{"compound": "monoclinic Ga2Al2PSb2As", "space_group": "C2", "method": "HSE06", "average volume per atom [A^3/atom]": 25}